First-principles data

We ran r²SCAN+rVV10 and r²SCAN on BaSrAuBi in F-43m and found that its wavenumber of the most intense infrared band is 93 cm-1, its IR intensity of the most intense mode is 648 km/mol, its total IR intensity is 688 km/mol and its max. polar LO freq. is 115 cm-1.